{"formula": "Mo3CsO9", "sg": "P6/mmm", "xc": "r²SCAN+rVV10", "current spin polarisation (positive for majority spin) [%]": 0.00, "RMS Fermi velocity vF,rms [10⁵ m/s]": 7.71, "minimum plasma frequency over all directions [eV]": 2.80, "ρ0λ [10⁻¹⁶ Ω m²]": 31.3, "ρ × λ (best axis) [10⁻¹⁶ Ω m²]": 18.3, "highest ρλ among the transport axes [10⁻¹⁶ Ω m²]": 48.5}
{"formula": "La3Si2O7Cl3", "sg": "P21", "xc": "DFT (r2SCAN)", "remark": "signs depend on the cell's orientation", "purely electronic Pockels coefficient r41 [pm/V]": -0.14, "purely electronic Pockels coefficient r22 [pm/V]": 0.07, "purely electronic Pockels coefficient r32 [pm/V]": -0.08, "purely electronic Pockels coefficient r43 [pm/V]": -0.09, "purely electronic Pockels coefficient r63 [pm/V]": -0.14, "purely electronic Pockels coefficient r52 [pm/V]": -0.14}
{"formula": "FeBiO3", "sg": "C2/c", "xc": "r²SCAN+U", "mean onsite force constant of the bismuth atoms [N/m]": 191, "mean onsite force constant of the iron atoms [N/m]": 222, "mean onsite force constant of the oxygen atoms [N/m]": 156}
{"formula": "MgSe–MgSTe (37.5% Te) heterointerface (substrate: MgSe(001))", "xc": "HSE06+SOC", "CBO (MgS0.625Te0.375 relative to MgSe) [eV]": 0.192, "VBO (MgSe relative to MgS0.625Te0.375) [eV]": -0.930, "calculated bandgap of MgSe [eV]": 3.52, "calculated bandgap of MgS0.625Te0.375 [eV]": 2.79}
{"formula": "C12H22Cl2CoN2O12", "sg": "P-1", "xc": "r²SCAN+U+rVV10", "NN Co–O separation [Å]": 2.08}
{"formula": "CrLaB4", "sg": "Pbam", "xc": "r²SCAN+SOC", "magnetocrystalline anisotropy energy [meV per magnetic atom]": 0.0040}
{"formula": "Ti2GeO6", "sg": "C2/c", "case": "(001) surface, 10.1 Å film", "xc": "DFT-PBEsol", "calculated minimum direct energy gap [eV]": 2.919}
{"formula": "Hf2Zr3Se4Te6", "sg": "Cm", "case": "-4.5% uniaxial strain along [100], other dimensions held", "xc": "r²SCAN+D3(BJ)", "density of electronic states g(E) within roughly 0.4 eV on either side of the Fermi level [states/eV per atom]": 0.218, "total energy per atom referenced to zero strain [meV atom⁻¹]": 14.25, "uniaxial normal stress (compression negative) [GPa]": -3.716}
{"formula": "Sn3Pt4ScLa2", "sg": "P-4m2", "xc": "DFT (r2SCAN)", "atomic volume [A^3/atom]": 23}
{"formula": "Cu2Pd6Fe", "sg": "Fmmm", "xc": "DFT (r2SCAN)", "enthalpy of formation [eV atom⁻¹]": -0.1}
{"formula": "NiThBN", "sg": "P4/nmm", "case": "(001) facet", "xc": "r²SCAN+rVV10", "γ_surf [J/m2]": 1.3}
{"formula": "CdHgSe2", "sg": "Cm", "xc": "r²SCAN+SOC", "remark": "The undoped crystal's own electrons and holes change the coefficient by 10 μV/K or more up to 10¹⁹ per cm³ at 300 K, up to 10¹⁹ at 600 K and up to 10²⁰ at 900 K, and the second set's often at heavier doping and lower temperature too. Those values, of which some even have their sign reversed, hang on the gap, and on giving electrons and holes the same relaxation time. r2SCAN usually makes a gap too narrow. HSE06 gives these bands a gap of 0.54 eV", "σ3/τ (undoped, 300 K) [×10¹⁸ per Ω m s]": 0.17, "σ3/τ (undoped, 600 K) [×10¹⁸ per Ω m s]": 0.77, "σ3/τ (undoped, 900 K) [×10¹⁸ per Ω m s]": 1.7}